DFT results

ZnV3 (space group Cmmm) by r²SCAN → conventional cell volume (Z = 2) 107.1 Å³, volume per atom 13.39 Å³
NiCo2Si6 (space group P-3m1) by AM05 → conventional cell volume (Z = 1) 113.3 Å³, volume per atom 12.59 Å³
B2 BaS by PBEsol+D3(BJ) → conventional cell volume 52.09 Å³, number of formula units Z 1
AlInAsSb (space group P4/mmm) by OFR2 → conventional cell volume 92.08 Å³, number of atoms in the cell 4
SnAgAu (space group F-43m) by N12 → conventional cell volume (Z = 4) 265.7 Å³
Cu9O10 (space group P-1) by r²SCAN+U+rVV10 → conventional cell volume (Z = 2) 385.3 Å³, volume per atom 10.14 Å³
CsNaC14Bi6 (space group P6) by r²SCAN+rVV10 → conventional cell volume 440.9 Å³, number of formula units Z 1, volume per atom 20.04 Å³
Rb3(CO3)F (space group R-3c) by r²SCAN+rVV10 → conventional cell volume (hexagonal axes) 872.2 Å³, number of formula units Z 6, volume per atom 18.17 Å³
MnSi6 (space group Cmcm) by PET-OMat-S (machine-learned potential) → conventional cell volume 381.6 Å³, number of formula units Z 4
LuCaON (space group P4/mmm) by HSE06 → conventional cell volume 54.52 Å³, number of formula units Z 1, volume per atom 13.63 Å³
double perovskite NbScBa2O6 by r²SCAN → conventional cell volume (Z = 4) 559.2 Å³
HgCdSeTe (space group I-4m2) by PBE → conventional cell volume 1070 Å³, number of formula units Z 8
InAu2Y2 (space group P4/mbm) by r²SCAN → conventional cell volume (Z = 2) 234.0 Å³, volume per atom 23.40 Å³
Sc4GaN5 (space group R3m) by PET-OMat-S (machine-learned potential) → conventional cell volume (hexagonal axes) 423.4 Å³, number of atoms in the cell 30
Pd8Pt4TiZr3 (space group I4/mmm) by HSE06 → conventional cell volume (32 atoms) 501.1 Å³, volume per atom 15.66 Å³
CaCrBO4 (space group Ccc2) by PBE+U → conventional cell volume 776.7 Å³, number of atoms in the cell 56
C14H14FeO7 (space group P21) by r²SCAN+rVV10 → conventional cell volume 689.8 Å³, number of atoms in the cell 72
Sr2BiF2 (space group I4/mmm) by r²SCAN → conventional cell volume 238.1 Å³, number of atoms in the cell 10, volume per atom 23.81 Å³
WNb2ZrC4 (space group R3m) by PET-OMAD-S (machine-learned potential) → conventional cell volume (hexagonal axes) 268.1 Å³, number of formula units Z 3
CoMo (space group R-3m) by r²SCAN → conventional cell volume (hexagonal axes, 78 atoms) 1013 Å³
Bi2BaO4 (space group R-3m) by r²SCAN+rVV10 → conventional cell volume (hexagonal axes, Z = 3) 370.2 Å³
B2 ScMg (space group Pm-3m) by PBEsol → conventional cell volume 45.21 Å³, number of atoms in the cell 2, volume per atom 22.60 Å³
WMoRuCu (space group Pmm2) by HSE06 → conventional cell volume 56.22 Å³, number of atoms in the cell 4
Ti4MnC3 (space group P63/mmc) by r²SCAN → conventional cell volume 192.5 Å³, number of atoms in the cell 16